crystal & space group & method & volume of the conventional unit cell (Z = 2) [Å³] \\
\hline
monoclinic MnO(OH)·H₂O & No. 4 & DFT-r2SCAN & 107.0 \\